- tetragonal O2Sb2Se [I4/mmm, No. 139]: r2SCAN volume of the unit cell (10 atoms) 169.6 Å³